Compound & Space group & System & Method & Remark & Result \\
\hline
GaScIn2N4 & Cm & -2% biaxial strain in the (100) plane & MACE-MPA-0 (machine-learned potential) & - & lowest optical phonon at the zone centre (negative if imaginary) 106.1 cm⁻¹ \\
MgGd3O & Pm-3m & - & DFT-PBEsol & not the ground state & lowest optical phonon at the zone centre (negative if imaginary) 89.55 cm⁻¹ \\
BiTeF & P63mc & - & PET-MAD-S 1.6 (machine-learned potential) & - & lowest optical phonon at the zone centre (negative if imaginary) 12.19 cm⁻¹ \\
Y2HfTi3Ir4 & C222 & -1.6% uniaxial strain along [100] & DFT-PBEsol & - & lowest optical phonon at the zone centre (negative if imaginary) 70.29 cm⁻¹ \\
LaGeNO2 & Imma & - & MACE-MPA-0 (machine-learned potential) & - & lowest optical phonon at the zone centre (negative if imaginary) 63.36 cm⁻¹ \\
Sn2CAs4 & Aea2 & - & DFT-PBEsol & - & lowest optical phonon at the zone centre (negative if imaginary) 30.95 cm⁻¹ \\
WTiSe3Te & P3m1 & -4.5% biaxial strain in the (0001) plane, other dimensions held & r²SCAN+D3(BJ) & - & lowest optical phonon at the zone centre (negative if imaginary) 18.55 cm⁻¹ \\
Na2POF5 & Imm2 & - & DFT (r2SCAN) & - & lowest optical phonon at the zone centre (negative if imaginary) -80.56 cm⁻¹; mean electronic relative permittivity 1.757; long-wavelength refractive index (mean over directions) 1.325 \\